Simulation summary

1. SrAl2As2O7 [R32]: r²SCAN Cv (T = 50 K) 44 J/(mol K), Cv (T = 100 K) 98 J/(mol K), Cv (T = 200 K) 170 J/(mol K), Cv (T = 298 K) 215 J/(mol K), Cv (T = 600 K) 270 J/(mol K), Cv (T = 1000 K) 288 J/(mol K)
2. Pt2Ru [P-3m1]: r²SCAN entropy at 298.15 K 113.31 J/(mol K)
3. V2MoSi [P42/mmc]: PBEsol+DMFT electronic heat capacity coefficient 6.320 mJ/(mol K²)
4. Ti5Ge2Sb2 [Cmce]: r²SCAN E above hull 0.0 meV per atom, cohesive energy 4.70 eV/atom, N(EF) 0.56 per eV per atom, bare Sommerfeld coefficient 11.88 mJ/(mol K²), volumetric mass density 6.43 g cm⁻³, formation energy with SOC -0.669 eV/atom
5. amorphous 73.9ZrO2-17.4HfO2-8.7Y2O3 (mol%): r²SCAN+rVV10 (remark: a learned potential made the glass) vibrational entropy at 300 K 2.33 k_B per atom, zero-point vibrational energy 66.8 meV per atom
6. Cu7Ag [Pmmm]: r²SCAN E above hull 60 meV per atom, cohesive energy 3.71 eV/atom, N(EF) 0.28 per eV per atom, bare Sommerfeld coefficient 5.28 mJ/(mol K²), volumetric mass density 9.39 g cm⁻³
7. Zn13Mg [Fm-3c]: r²SCAN E above hull 29 meV per atom, cohesive energy 1.50 eV/atom, N(EF) 0.12 per eV per atom, bare Sommerfeld coefficient 3.9 mJ/(mol K²), volumetric mass density 6.70 g cm⁻³
8. Mn2CaC2 [Fddd]: r²SCAN E above hull 71 meV per atom, cohesive energy 4.86 eV/atom, N(EF) 0.48 per eV per atom, bare Sommerfeld coefficient 5.60 mJ/(mol K²), volumetric mass density 4.76 g cm⁻³
9. Heusler Ru2TiSn [Fm-3m]: r²SCAN+rVV10, harmonic r2SCAN first phonon gap ω_top/ω_bottom (no gap = 1) 1, E_ZPE (r2SCAN) 36.9 meV per atom, entropy of lattice vibrations at 298 K at the r2SCAN level 112.8 J/(mol K)
10. NaErS2O8 [P2_1/m]: r²SCAN Cv (T = 50 K) 42 J/(mol K), Cv (T = 100 K) 98 J/(mol K), Cv (T = 200 K) 160 J/(mol K), Cv (T = 298 K) 197 J/(mol K), Cv (T = 600 K) 257 J/(mol K), Cv (T = 1000 K) 282 J/(mol K)
11. CrW2Ti [F-43m]: r²SCAN E above hull 119 meV per atom, cohesive energy 5.96 eV/atom, N(EF) 0.88 per eV per atom, bare Sommerfeld coefficient 8.28 mJ/(mol K²), volumetric mass density 12.94 g cm⁻³, formation energy with SOC 0.081 eV/atom
12. NaPu2F6 [I4/mmm]: r²SCAN+U E above hull 37 meV per atom, N(EF) 0.63 per eV per atom, bare Sommerfeld coefficient 13.41 mJ/(mol K²), volumetric mass density 7.48 g cm⁻³, DOS at EF with SOC 0.77 per eV per atom
13. cubic scandium nitride (ScN): r²SCAN, harmonic r2SCAN first phonon gap ω_top/ω_bottom (no gap = 1) 1, E_ZPE (r2SCAN) 70.9 meV per atom, entropy of lattice vibrations at 298 K at the r2SCAN level 30.2 J/(mol K) [observed: standard entropy 29.7 J/(mol K) (298.15 K)]
14. NiAuAl2 [R3m]: PBEsol+DMFT electronic heat capacity coefficient 5.960 mJ/(mol K²)
15. Ba2CuSi [Amm2]: r²SCAN E above hull 47 meV per atom, cohesive energy 3.45 eV/atom, N(EF) 0.65 per eV per atom, bare Sommerfeld coefficient 6.16 mJ/(mol K²), volumetric mass density 4.90 g cm⁻³
16. Al2Pt2PdZr3Mg [Amm2]: r²SCAN E above hull 9 meV per atom, cohesive energy 5.53 eV/atom, N(EF) 0.53 per eV per atom, bare Sommerfeld coefficient 11.16 mJ/(mol K²), volumetric mass density 8.64 g cm⁻³, formation energy with SOC -0.929 eV/atom